At the DFT-r2SCAN level, AuHg8 intermetallic [R-3m, #166] shows a formation energy of 0.0 eV atom⁻¹. At the DFT-r2SCAN level, lithium iron nitride (Li11Fe4N8) [C2, #5] shows a density of 3.17 g/cc, a formation energy with respect to competing phases of 25 meV/atom, a cohesion energy of 3.75 eV atom⁻¹ and a total density of states (TDOS) at EF of 0.26 per eV per atom. At the DFT-PBEsol level, strontium iodide (SrI2) [Fm-3m, #225] (remark: without LO-TO splitting) shows a highest Γ-point phonon frequency of 88 cm⁻¹. According to DFT-r2SCAN, Be11C4N2 [P6_3mc, #186] has a density of 2.51 g/cc, a formation energy with respect to competing phases of 60 meV/atom and a cohesion energy of 5.32 eV atom⁻¹.